Computed values

| Formula | Symmetry | Method | Remark | Total magnetization per formula unit [Bohr magnetons] |
|---|---|---|---|---|
| Cr₃ZrGe₂ | P6₃/mmc | DFT-r2SCAN | - | 2.00 |
| B4 MgSe | - | DFT-r2SCAN | - | 0.00 |
| Ni₆As₇ | P-6m2 | DFT-r2SCAN | - | 0.00 |
| Al₂MgTe₄ | Pna2₁ | r2SCAN+rVV10 | - | 0.00 |
| KCrO2 | P63/mmc | DFT (LDA) | not the ground state | 3.0 |
| SmPd2Au3 | C2221 | DFT-r2SCAN | 4f moments left out | 0.00 |
| Al₂MgLa₂Ca | Amm2 | DFT-r2SCAN | - | 0.45 |
| ZrMn6GaGe5 | P-6m2 | DFT-PBEsol | other calculations of this phase find no net moment | 11.32 |
| MnO₃H₂ | Cm | r2SCAN+rVV10 | - | 0.00 |
| CoNi2Cu | P4/mmm | DFT-PBEsol | - | 2.73 |
| HfK₂Se₃ | Cmcm | DFT-PBE | - | 0.00 |
| PbSi₂O₆ | P4₂/mnm | r2SCAN+rVV10 | - | 0.00 |